- Cu6ZnBi (P-6m2): GGA-PBEsol average volume per atom 14 Å3/atom
- YSI (R-3m), (0001) surface plane: r²SCAN+rVV10 surface ionisation potential from a semi-local functional 6.18 eV, surface EA (semi-local DFT) 3.51 eV